Simulation summary

CuC3H6S3I (P-1, no. 2)
functional: r2SCAN+rVV10
elastic stiffness constant C45: 2.4 GPa
elastic stiffness constant C46: 0.8 GPa
elastic stiffness constant C56: -2.2 GPa

SrAuZn (Pnma, no. 62)
functional: r²SCAN
elastic stiffness constant C44: 25.9 GPa
elastic stiffness constant C55: 20.7 GPa
elastic stiffness constant C66: 15.4 GPa

ordered Mg0.5Cd0.5S (Cm, no. 8)
functional: r²SCAN
elastic stiffness constant C46: 6.9 GPa

GaCr2Ti2S8 (Imm2)
functional: r²SCAN
elastic stiffness constant C44: 48.0 GPa
elastic stiffness constant C55: 47.1 GPa
elastic stiffness constant C66: 34.2 GPa

CrFe6Al5 (Cmmm, no. 65)
functional: r²SCAN
elastic stiffness constant C11: 257 GPa
elastic stiffness constant C12: -26.5 GPa
elastic stiffness constant C13: 81.7 GPa
elastic stiffness constant C22: 258 GPa
elastic stiffness constant C23: 84.9 GPa
elastic stiffness constant C33: 213 GPa

CaPO3F·2H2O (P-1, no. 2)
functional: r2SCAN+rVV10
elastic stiffness constant C44: 11.7 GPa
elastic stiffness constant C55: 26.7 GPa
elastic stiffness constant C66: 24.9 GPa
elastic stiffness constant C14: -4.8 GPa
elastic stiffness constant C15: -4.7 GPa
elastic stiffness constant C16: 13.2 GPa

SrCo2Ga2 (I4/mmm, no. 139)
functional: r²SCAN
elastic stiffness constant C11: 146 GPa
elastic stiffness constant C12: 4.2 GPa
elastic stiffness constant C13: 35.8 GPa
elastic stiffness constant C33: 70.1 GPa
elastic stiffness constant C44: 37.2 GPa
elastic stiffness constant C66: 28.6 GPa

Nb2FePtSn2 (I-42d, no. 122)
functional: r²SCAN
elastic stiffness constant C11: 278 GPa
elastic stiffness constant C12: 123 GPa
elastic stiffness constant C13: 115 GPa
elastic stiffness constant C33: 280 GPa
elastic stiffness constant C44: 71.5 GPa
elastic stiffness constant C66: 60.7 GPa